tetragonal TaCoRu2 in P4/mmm by r²SCAN => EFG tensor eigenvalue V_zz for Ta -1.90 ×10²¹ V/m², tantalum electric field gradient (EFG) asymmetry parameter 0.05, absolute value of the nuclear quadrupole coupling constant of tantalum 146 MHz, highest ν_NQR(Ta) 31.2 MHz, EFG tensor eigenvalue V_zz for Co 3.14 ×10²¹ V/m², cobalt electric field gradient (EFG) asymmetry parameter 0.08
orthorhombic Zr2Ga3Al3 in Pmmm by r²SCAN => EFG tensor eigenvalue V_zz for Zr -0.21 ×10²¹ V/m², zirconium electric field gradient (EFG) asymmetry parameter 0.99, absolute value of the nuclear quadrupole coupling constant of zirconium 0.877 MHz, highest ν_NQR(Zr) 0.232 MHz
tetragonal YMg8Cu4 in I4/mmm by r²SCAN => EFG tensor eigenvalue V_zz for Y -0.34 ×10²¹ V/m², yttrium electric field gradient (EFG) asymmetry parameter 0.00, EFG tensor eigenvalue V_zz for Cu 2.07 ×10²¹ V/m², copper electric field gradient (EFG) asymmetry parameter 0.99, absolute value of the nuclear quadrupole coupling constant of copper 11.0 MHz, highest ν_NQR(Cu) 6.34 MHz
YNiRhSi2 in I-4m2 by r²SCAN => EFG tensor eigenvalue V_zz for Y -0.84 ×10²¹ V/m², yttrium electric field gradient (EFG) asymmetry parameter 0.01, EFG tensor eigenvalue V_zz for Ni -1.11 ×10²¹ V/m², nickel electric field gradient (EFG) asymmetry parameter 0.01, absolute value of the nuclear quadrupole coupling constant of nickel 4.36 MHz, highest ν_NQR(Ni) 2.18 MHz
monoclinic Li2CuCo(PO4)2 in P21/m by r2SCAN+U => EFG tensor eigenvalue V_zz for Cu 20.5 ×10²¹ V/m², copper electric field gradient (EFG) asymmetry parameter 0.52, absolute value of the nuclear quadrupole coupling constant of copper 109 MHz, highest ν_NQR(Cu) 56.9 MHz, EFG tensor eigenvalue V_zz for Co 10.4 ×10²¹ V/m², cobalt electric field gradient (EFG) asymmetry parameter 0.51
triclinic Ba4Pu3MoO12 in P-1 by r2SCAN+U => EFG tensor eigenvalue V_zz for Mo -9.71 ×10²¹ V/m², molybdenum electric field gradient (EFG) asymmetry parameter 0.20, absolute value of the nuclear quadrupole coupling constant of molybdenum 5.16 MHz, highest ν_NQR(Mo) 1.54 MHz
rhombohedral Pd3In2Bi2 in R-3m by r2SCAN+rVV10 => EFG tensor eigenvalue V_zz for In 11.0 ×10²¹ V/m², indium electric field gradient (EFG) asymmetry parameter 0.00, absolute value of the nuclear quadrupole coupling constant of indium 205 MHz, highest ν_NQR(In) 34.2 MHz, EFG tensor eigenvalue V_zz for Bi 34.3 ×10²¹ V/m², bismuth electric field gradient (EFG) asymmetry parameter 0.00
tetragonal Sr2Pt3AuAs4 in P-4m2 by r²SCAN => EFG tensor eigenvalue V_zz for Sr 0.63 ×10²¹ V/m², absolute value of the nuclear quadrupole coupling constant of strontium 4.68 MHz, highest ν_NQR(Sr) 0.780 MHz
monoclinic K3Pu2SbTe6 in C2/m by r2SCAN+rVV10 => EFG tensor eigenvalue V_zz for Sb -3.92 ×10²¹ V/m², antimony electric field gradient (EFG) asymmetry parameter 0.20, absolute value of the nuclear quadrupole coupling constant of antimony 51.4 MHz, highest ν_NQR(Sb) 15.3 MHz
EuPb2Bi in P4/mmm by r2SCAN+rVV10 => EFG tensor eigenvalue V_zz for Bi 60.2 ×10²¹ V/m², bismuth electric field gradient (EFG) asymmetry parameter 0.00, absolute value of the nuclear quadrupole coupling constant of bismuth 614 MHz, highest ν_NQR(Bi) 102 MHz
C6H18Si2Te in C2/c by r2SCAN+rVV10 => EFG tensor eigenvalue V_zz for Si 6.03 ×10²¹ V/m², silicon electric field gradient (EFG) asymmetry parameter 0.02, EFG tensor eigenvalue V_zz for Te -46.0 ×10²¹ V/m², tellurium electric field gradient (EFG) asymmetry parameter 0.51
hexagonal tungsten ditelluride in P-6m2 by r2SCAN+rVV10 => EFG tensor eigenvalue V_zz for W -19.5 ×10²¹ V/m², tungsten electric field gradient (EFG) asymmetry parameter 0.00, EFG tensor eigenvalue V_zz for Te -17.6 ×10²¹ V/m², tellurium electric field gradient (EFG) asymmetry parameter 0.00
rhombohedral BaIrSi2 in R-3m by r²SCAN => EFG tensor eigenvalue V_zz for Ba -5.84 ×10²¹ V/m², barium electric field gradient (EFG) asymmetry parameter 0.00, absolute value of the nuclear quadrupole coupling constant of barium 33.3 MHz, highest ν_NQR(Ba) 16.7 MHz, EFG tensor eigenvalue V_zz for Si 2.69 ×10²¹ V/m², silicon electric field gradient (EFG) asymmetry parameter 0.00
tetragonal Ir2ZrGa in I4/mmm by r²SCAN => EFG tensor eigenvalue V_zz for Zr -2.08 ×10²¹ V/m², zirconium electric field gradient (EFG) asymmetry parameter 0.00, absolute value of the nuclear quadrupole coupling constant of zirconium 8.86 MHz, highest ν_NQR(Zr) 2.66 MHz, EFG tensor eigenvalue V_zz for Ga 1.29 ×10²¹ V/m², gallium electric field gradient (EFG) asymmetry parameter 0.00
BaSrRuO4 in I4mm by r²SCAN => EFG tensor eigenvalue V_zz for Ba -2.24 ×10²¹ V/m², barium electric field gradient (EFG) asymmetry parameter 0.00, absolute value of the nuclear quadrupole coupling constant of barium 12.8 MHz, highest ν_NQR(Ba) 6.38 MHz, EFG tensor eigenvalue V_zz for Sr -1.69 ×10²¹ V/m², strontium electric field gradient (EFG) asymmetry parameter 0.00
tetragonal LaTiAlGe2 in I-4m2 by r²SCAN => EFG tensor eigenvalue V_zz for Ge -12.5 ×10²¹ V/m², germanium electric field gradient (EFG) asymmetry parameter 0.31, absolute value of the nuclear quadrupole coupling constant of germanium 59.4 MHz, highest ν_NQR(Ge) 9.82 MHz
hexagonal Hf3Zr3NiBi2 in P-62m by r²SCAN => EFG tensor eigenvalue V_zz for Hf -10.1 ×10²¹ V/m², hafnium electric field gradient (EFG) asymmetry parameter 0.25, absolute value of the nuclear quadrupole coupling constant of hafnium 822 MHz, highest ν_NQR(Hf) 175 MHz, EFG tensor eigenvalue V_zz for Zr 6.48 ×10²¹ V/m², zirconium electric field gradient (EFG) asymmetry parameter 0.82
double perovskite LiLa2ReO6 by r²SCAN => EFG tensor eigenvalue V_zz for Li 0.068 ×10²¹ V/m², lithium electric field gradient (EFG) asymmetry parameter 0.22, absolute value of the nuclear quadrupole coupling constant of lithium 0.066 MHz, highest ν_NQR(Li) 0.033 MHz, EFG tensor eigenvalue V_zz for La -9.40 ×10²¹ V/m², lanthanum electric field gradient (EFG) asymmetry parameter 0.61
orthorhombic Ca2MgCrN4 in Pmn21 by r²SCAN => EFG tensor eigenvalue V_zz for Ca -3.39 ×10²¹ V/m², calcium electric field gradient (EFG) asymmetry parameter 0.21, absolute value of the nuclear quadrupole coupling constant of calcium 3.34 MHz, highest ν_NQR(Ca) 0.713 MHz, EFG tensor eigenvalue V_zz for Mg 0.62 ×10²¹ V/m², magnesium electric field gradient (EFG) asymmetry parameter 0.32
monoclinic RbK3Zn2Pb2 in Pm by r²SCAN => EFG tensor eigenvalue V_zz for Rb -2.38 ×10²¹ V/m², rubidium electric field gradient (EFG) asymmetry parameter 0.31, absolute value of the nuclear quadrupole coupling constant of rubidium 7.70 MHz, highest ν_NQR(Rb) 3.91 MHz, EFG tensor eigenvalue V_zz for Zn -11.7 ×10²¹ V/m², zinc electric field gradient (EFG) asymmetry parameter 0.30
RhPb in P6/mmm by r²SCAN => EFG tensor eigenvalue V_zz for Rh 5.25 ×10²¹ V/m², rhodium electric field gradient (EFG) asymmetry parameter 0.69
BiSb7Te12 in C2/m by r2SCAN+rVV10 => EFG tensor eigenvalue V_zz for Bi 5.31 ×10²¹ V/m², bismuth electric field gradient (EFG) asymmetry parameter 0.15, absolute value of the nuclear quadrupole coupling constant of bismuth 54.2 MHz, highest ν_NQR(Bi) 9.02 MHz
tetragonal LaYSb in P4/nmm by r2SCAN+rVV10 => EFG tensor eigenvalue V_zz for Y -3.81 ×10²¹ V/m², yttrium electric field gradient (EFG) asymmetry parameter 0.00, antimony electric field gradient (EFG) asymmetry parameter 0.00
tetragonal YRuPdGe2 in I-4m2 by r²SCAN => EFG tensor eigenvalue V_zz for Pd 1.24 ×10²¹ V/m², palladium electric field gradient (EFG) asymmetry parameter 0.00, absolute value of the nuclear quadrupole coupling constant of palladium 19.8 MHz, highest ν_NQR(Pd) 5.93 MHz, EFG tensor eigenvalue V_zz for Ge -5.19 ×10²¹ V/m², germanium electric field gradient (EFG) asymmetry parameter 0.44